Simulation summary

DFT (r2SCAN) run on intermetallic Li6BaPd (space group Cm, no. 8) finished: volume of the unit cell (Z = 2) = 391.0 Å³
r2SCAN+rVV10 run on tungsten sulfide W2S5 (space group R-3m, no. 166) finished: volume of the unit cell (hexagonal axes) = 391.6 Å³, number of atoms in the cell = 21
r2SCAN+rVV10 run on HgS (mercury sulfide) (space group Pmn21, no. 31) finished: volume of the unit cell (Z = 6) = 284.9 Å³
r2SCAN+rVV10 run on sodium ruthenium chloride NaRuCl5 (space group C2/c, no. 15) finished: volume of the unit cell = 641.8 Å³, number of formula units Z = 4
rev-vdW-DF2 run on Ga2NP (space group P-6m2) finished: volume of the unit cell = 71.35 Å³, number of atoms in the cell = 4
DFT (r2SCAN) run on copper cadmium oxide Cu2CdO4 (space group I41/a, no. 88) finished: volume of the unit cell = 298.5 Å³, number of atoms in the cell = 28
DFT-PBE run on potassium nickel hydride KNiH3 (space group Pm-3m, no. 221) finished: volume of the unit cell = 48.40 Å³, number of formula units Z = 1
LAK run on intermetallic AuIn2 (space group P4/mmm, no. 123) finished: volume of the unit cell (Z = 1) = 79.14 Å³
rev-vdW-DF2 run on ordered LiYI2.5Br1.5 (space group Cm, no. 8) finished: volume of the unit cell (24 atoms) = 816.7 Å³
DFT (r2SCAN) run on half-Heusler TbNiSb (space group F-43m, no. 216) finished: volume of the unit cell (Z = 4) = 254.8 Å³
DFT-PBEsol run on CaCl2-type ruthenium dioxide (space group Pnnm, no. 58) finished: volume of the unit cell = 61.66 Å³, number of formula units Z = 2, volume per atom = 10.28 Å³
r2SCAN+SOC run on ordered ScSb0.5As0.25P0.25 (space group P-3m1, no. 164) finished: volume of the unit cell (8 atoms) = 180.1 Å³, volume per atom = 22.51 Å³
DFT (r2SCAN) run on Cu3AsSe4 (space group Pc, no. 7) finished: volume of the unit cell = 336.8 Å³, number of atoms in the cell = 16
r2SCAN+rVV10 run on BaTeF6 (space group P212121) finished: volume of the unit cell (Z = 4) = 458.2 Å³
DFT (r2SCAN) run on barium thorium silicide BaTh2Si6 (space group P6/mmm, no. 191) finished: volume of the unit cell = 197.7 Å³, number of atoms in the cell = 9, volume per atom = 21.97 Å³
SevenNet-0 (machine-learned potential) run on MoNi2Al (space group P63/mmc) finished: volume of the unit cell = 106.2 Å³, number of formula units Z = 2
vdW-DF3-opt1 run on BTe (space group Fmm2, no. 42) finished: volume of the unit cell (16 atoms) = 336.9 Å³, volume per atom = 21.06 Å³
DFT (r2SCAN) run on ordered Zr0.5Ti0.5V2 (space group I-4m2, no. 119) finished: volume of the unit cell = 191.6 Å³, number of atoms in the cell = 12
DFT (LDA) run on In3NAs2 (space group I-4m2, no. 119) finished: volume of the unit cell (12 atoms) = 273.9 Å³, volume per atom = 22.82 Å³
PET-MAD-S 1.6 (machine-learned potential) run on CaGa2Te4 (space group P-42m) finished: volume of the unit cell (Z = 1) = 256.6 Å³
DFT-PBEsol run on Sc2ZnSiO6 (space group R3, no. 146) finished: volume of the unit cell (hexagonal axes) = 322.9 Å³, number of atoms in the cell = 30
PET-OMAD-S (machine-learned potential) run on rubidium oxide RbO (space group Immm, no. 71) finished: volume of the unit cell = 173.4 Å³, number of atoms in the cell = 8, volume per atom = 21.68 Å³
r2SCAN+U run on LuVO4 (lutetium orthovanadate) (space group Cmcm, no. 63) finished: volume of the unit cell = 343.2 Å³, number of atoms in the cell = 24
hybrid DFT (HSE06) run on Al2InGa2As5 (space group Cm) finished: volume of the unit cell = 479.0 Å³, number of atoms in the cell = 20, volume per atom = 23.95 Å³